r²SCAN run on yttrium nickel palladium arsenide (Y2Ni3PdAs4) in P-4m2 finished: absorption of a small sphere in water (400 to 700 nm) = 17 μm²/μm³, absorption of a small sphere in water (700 to 1350 nm) = 6.5 μm²/μm³
r²SCAN with HSE06 band edges run on a-ZrO2 with a largely disordered Y3Rh metal gate, with 7 O/nm² at the interface (remark: a learned potential made the glass; doubtful) finished: hole barrier = 4.424 eV
r²SCAN+U run on Sr2Co2O5 in Ima2 finished: states at the Fermi level per eV per atom of its element (Sr 4d) = 0.024, states at the Fermi level per eV per atom of its element (Co 3d) = 0.45, states at the Fermi level per eV per atom of its element (O 2p) = 0.36
r²SCAN run on Ag2GeS3 in Cmc21 finished: highest mode slope = 7.2 cm-1/GPa, highest mode Gruneisen parameter = 0.97, least Gruneisen parameter of modes from 50 cm-1 = 0.8, bulk modulus = 56 GPa
B1WC run on Ag4Hg2S5Se3Sn2 in P1 finished: calculated band gap = 0.78 eV
r²SCAN run on Sr6AgAu5 intermetallic in Cmmm finished: wavelength (dip in reflectance) = 440 nm, reflectance (dip in reflectance) = 29 %
HSE06 with spin–orbit coupling run on interface of Mg0.3125Zn0.6875O with ZnO, pseudomorphic on ZnO(0001) (remark: this method failed a lab check: barrier for holes) finished: hole barrier from the first layer into the second = -0.242 eV
r²SCAN, static, by perturbation theory run on hafnium oxide (HfO2) in Pca21 finished: static d for like polarisations in the best direction = 6.81 pm/V, powder's static d = 3.80 pm/V
r²SCAN run on Hf3Ge in P42/n, interstitial B finished: binding energy of one added B atom = 0.33 eV, volume that one added B atom takes up = 6.0 Å³, change of the cell's net moment with one B atom added = 0.00 μB
r²SCAN+rVV10 run on NbWGa intermetallic in I4mm finished: density of states within about 0.4 eV of the Fermi level = 0.400 states/eV per atom
r²SCAN+rVV10 run on silver indium telluride (AgIn3Te4) in P-4m2 finished: electron mass (in the ab plane) = 0.23 m_e, electron mass (along c) = 0.20 m_e
r²SCAN run on CaNiRuGe2 in I-4m2 (remark: metallic, and in good metals electrons carry most of the heat) finished: electronic thermal conductivity by Wiedemann Franz at 300 K = 46 W/(m K), bulk over shear modulus = 1.69, longitudinal sound speed = 5.35 km/s, transverse sound speed = 3.08 km/s, mean sound speed = 3.42 km/s, Debye temperature = 395 K, minimum lattice thermal conductivity = 0.96 W/(m K)
r²SCAN run on Y4AgAl12 intermetallic in Im-3m finished: plasma frequency = 3.49 eV, rms Fermi velocity = 5.47 ×10⁵ m/s, resistivity times mean free path = 23.6 ×10⁻¹⁶ Ω m²
r²SCAN run on YRh2In in P4/mmm finished: width of hyperbolic range = 0.00 eV, mean interband ε2 from 800 to 2500 nm = 37
r²SCAN run on calcium zinc germanide (CaZnGe) in P-6m2 finished: mean Bader basin volume (Ca) = 14.6 Å³, mean Bader basin volume (Zn) = 20.3 Å³, mean Bader basin volume (Ge) = 30.6 Å³
r²SCAN run on calcium gold germanide (CaAu2Ge) in Cmcm finished: permittivity at 633 nm (ε1) = 3.6, permittivity at 633 nm (ε2) = 15
r²SCAN run on SrCuAl2 intermetallic in Cmcm finished: shear modulus = 38.9 GPa, Young's modulus = 93.8 GPa, Poisson ratio = 0.21, density = 3.93 g/cm³, hydrostatic bulk modulus = 51.6 GPa, universal anisotropy index = 0.56
r²SCAN+U run on barium gallium chromium oxide (BaGa3Cr9O19) in P63mc finished: shear modulus = 95.5 GPa, Young's modulus = 245 GPa, Poisson ratio = 0.28, density = 5.54 g/cm³, hydrostatic bulk modulus = 181 GPa, universal anisotropy index = 0.19
r²SCAN with HSE06 band edges run on PtGe2/GaAs(110) metal-semiconductor junction (remark: this method failed a lab check: a barrier's change between two contacts on one III–V crystal; this method failed a lab check: a barrier's change between two nitrides or other such compounds on Si or Ge) finished: electron barrier = 1.05 eV, hole barrier = 0.18 eV
r²SCAN+rVV10 shifted to the HSE06 gap run on C18H24I2 in P-1 finished: refractive index at long wavelengths = 1.84, electronic permittivity = 3.37, refractive index at 589 nm = 1.87, birefringence at long wavelengths = 0.248, birefringence at 589 nm = 0.291, Abbe number = 31
PET-OMat-S (machine-learned potential) run on titanium indium boride (Ti3InB) in Pm-3m finished: lowest optical phonon at the zone centre (negative if imaginary) = 149.5 cm⁻¹
r²SCAN+rVV10 run on Ca2OSb2Sr2 in I4/mmm, 600 K finished: lattice thermal conductivity = 2.1 W/(m K), isotopically pure lattice thermal conductivity = 2.1 W/(m K), lattice thermal conductivity in 100 nm grains = 1.6 W/(m K), lattice thermal diffusivity = 1.4 mm²/s, isochoric heat capacity = 1.49 MJ/(m³ K), heat capacity weighted anharmonic linewidth percent of frequency = 6.7
HSE run on Ni5PdAl2 in I4/mmm finished: density of states within about 0.2 eV of the Fermi level = 0.216 states/eV per atom, spin polarisation near the Fermi level = 9.35 %, largest spin moment on one atom = 0.624 μB
r²SCAN+U run on silver cobalt fluoride (AgCoF4) in Cmmm finished: gap slope with pressure = -79.3 meV/GPa, calculated gap slope with log volume = 5.39 eV, calculated least direct gap slope with log volume = 5.34 eV, log moment slope with log volume = 0.08, hydrostatic bulk modulus = 68.0 GPa